crystal; symmetry; method; O K-edge linear dichroism [Mb]; E_CBM − E_peak for the first O K-edge XANES peak (BSE) [eV]
monoclinic NaMgBO3; C2/c; BSE on r²SCAN; 4.86; 1.7